First-principles data

PBEsol predicts that tetragonal Sr10MgCd [I4/mmm] has a cell volume V of 1096 Å³, a number of atoms in the cell of 24 and a volume per atom of 45.69 Å³.
HSE06 gives orthorhombic Ba4SbI4Cl [Immm] a unit cell volume of 930.2 Å³, a number of atoms in the cell of 20 and a volume per atom of 46.51 Å³.
r2SCAN predicts that Sc3P2S [Immm] has a cell volume (Z = 2) of 221.2 Å³.
r2SCAN+U gives Sr3VO5 [C2/m] a unit cell volume (Z = 2) of 258.1 Å³.
r2SCAN predicts that orthorhombic CrAu4Al [Pmmm] has a unit cell volume of 99.72 Å³ and a number of atoms in the cell of 6.
r2SCAN+rVV10 predicts that monoclinic Tl2CrZr2Se6 [C2/m] has a cell volume (22 atoms) of 588.7 Å³.
HSE06 predicts that Ca8Cu3Ag [P422] has a volume of the conventional unit cell (Z = 1) of 366.2 Å³.
MS-B86bl predicts that cubic Mn6FeAlO2 [Fm-3m] has a cell volume V of 488.4 Å³ and a number of atoms in the cell of 40.
SevenNet-0 (machine-learned potential) predicts that orthorhombic Al2SeS [Pmn2_1] (remark: doubtful: it relaxed to a cell whose proportions differ from the given one's by over 8%) has a cell volume (8 atoms) of 200.4 Å³.
BEEF-vdW gives TaNbN2 [Amm2] a unit-cell volume of 258.9 Å³ and a number of atoms in the cell of 24.
LDA gives orthorhombic KZrF5 [Immm] a unit cell volume of 262.7 Å³, a number of atoms in the cell of 14 and a volume per atom of 18.77 Å³.
PBEsol gives hexagonal Cd2SSe [P6_3mc] a unit cell volume of 211.8 Å³ and a number of formula units Z of 2.
PBEsol predicts that monoclinic Rb4AuI2Cl [P2/m] has a conventional cell volume of 343.0 Å³ and a number of atoms in the cell of 8.
r2SCAN+U gives trigonal Ba2Bi2O5 [P3_121] a unit cell volume (Z = 3) of 501.9 Å³.
PBE predicts that trigonal CsTlI2 [P-3m1] has a volume of the conventional unit cell (4 atoms) of 209.0 Å³ and a volume per atom of 52.26 Å³.
r2SCAN+D4 gives hexagonal tungsten dioxide [P6_3/mmc] a conventional cell volume (6 atoms) of 69.12 Å³.
r2SCAN predicts that hexagonal Ti3V2Ga3 [P6_3/mcm] has a conventional cell volume of 247.7 Å³ and a number of formula units Z of 2.
r2SCAN predicts that La2NiCuGe2 [P-6m2] has a cell volume V (6 atoms) of 130.3 Å³.
PBEsol+D3(BJ) predicts that tetragonal SrMgO2 [P4/mmm] has a volume of the conventional unit cell (Z = 1) of 54.44 Å³.
r2SCAN predicts that tetragonal Ni2VGa [I4/mmm] has a unit-cell volume of 95.44 Å³ and a number of formula units Z of 2.
PET-OMAD-S (machine-learned potential) gives cubic In2PAs [F-43m] a cell volume of 1714 Å³, a number of formula units Z of 16 and a volume per atom of 26.78 Å³.
PBE+D3(BJ) predicts that tetragonal AgInSn [I4mm] has a conventional cell volume of 135.3 Å³ and a number of atoms in the cell of 6.
SevenNet-0+D3(BJ) (machine-learned potential) gives triclinic Mg4Hf2SnSiN8 [P1] a unit cell volume (16 atoms) of 208.3 Å³ and a volume per atom of 13.02 Å³.
r2SCAN gives monoclinic Ba4Sr2Te5S [Cm] a conventional cell volume of 958.9 Å³, a number of formula units Z of 2 and a volume per atom of 39.95 Å³.